{"formula": "CdGaPS", "sg": "R3m", "xc": "r²SCANh", "conventional cell volume (hexagonal axes) [Å³]": 268.7, "number of atoms in the cell": 12}